DFT results

DFT (PBEsol) predicts that LaY₃Al₄O₁₂ [#229] has a cell volume V (40 atoms) of 406.5 Å³.
MACE-MPA-0 (machine-learned potential) gives TaSiC2 [P-4m2] a cell volume V of 48.43 Å³ and a number of formula units Z of 1.
PET-OMAD-S (machine-learned potential) predicts that AgZr₂Au₃ [#123] has a cell volume V of 110.7 Å³ and a number of atoms in the cell of 6.
r2SCAN meta-GGA gives Gd₃InMo₆O₂₄ [#1] a cell volume V of 460.4 Å³ and a number of atoms in the cell of 34.